{"compound": "LiSnSb", "space_group": "P4/nmm", "method": "r2SCAN meta-GGA", "magnetization M [Bohr magnetons per atom]": 0.00}
{"compound": "HfNiGe", "space_group": "F-43m", "system": "on the lattice of HfNiSn", "method": "DFT (PBE)", "magnetization M [Bohr magnetons per atom]": 0.00}
{"compound": "monoclinic AlF₅Mn", "space_group": "C2/c, monoclinic", "method": "r2SCAN+U", "magnetization M [Bohr magnetons per atom]": 0.00}
{"compound": "orthorhombic CuLiO₂", "space_group": "Cmme, orthorhombic", "method": "r2SCAN+rVV10", "magnetization M [Bohr magnetons per atom]": 0.00}
{"compound": "cubic VZn₂", "space_group": "Fd3̄m, cubic", "method": "DFT (PBE)", "magnetization M [Bohr magnetons per atom]": 0.00}
{"compound": "BaRuH8", "space_group": "P4/nnc", "method": "r2SCAN meta-GGA", "magnetization M [Bohr magnetons per atom]": 0.00}
{"compound": "monoclinic Ho₂S₃ (holmium(III) sulfide)", "space_group": "C2/m, monoclinic", "method": "r2SCAN+rVV10", "remark": "4f moments left out", "magnetization M [Bohr magnetons per atom]": 0.00}
{"compound": "AgYW2O8", "space_group": "P-1", "method": "r2SCAN meta-GGA", "magnetization M [Bohr magnetons per atom]": 0.00}
{"compound": "cubic Bi₃SrTe₄", "space_group": "Pm3̄m, cubic", "method": "r2SCAN meta-GGA", "magnetization M [Bohr magnetons per atom]": 0.00}
{"compound": "orthorhombic HfSi₂ (hafnium disilicide)", "space_group": "Cmmm, orthorhombic", "method": "r2SCAN meta-GGA", "magnetization M [Bohr magnetons per atom]": 0.00}
{"compound": "orthorhombic BiCl₃ (bismuth chloride)", "space_group": "Cmcm, orthorhombic", "method": "r2SCAN+D4", "magnetization M [Bohr magnetons per atom]": 0.00}
{"compound": "Ta2NbN5", "space_group": "Cmcm", "method": "r2SCAN meta-GGA", "magnetization M [Bohr magnetons per atom]": 0.00}